DFT results

| Crystal | Space group | Functional | TN (without 4f moments) [K] | Magnetic ordering temperature in the mean-field approximation with 4f moments omitted [K] | θCW without 4f moments [K] | Total magnon bandwidth W_mag [meV] | Maximum spin wave speed c_max [km/s] |
|---|---|---|---|---|---|---|---|
| Sm3OsO7 | Cmcm | r2SCAN | 53 | 253 | -234 | 50 | 28 |